DFT results

| Formula | Space group | Method | Optical birefringence | Refraction index |
|---|---|---|---|---|
| Be3N2 | P63/mmc | r2SCANh, of the electrons alone, at long wavelengths | 0.160 | 2.096 |
| Lu2W3O12 | C2/c | r2SCANh, of the electrons alone, at long wavelengths | 0.045 | 1.962 |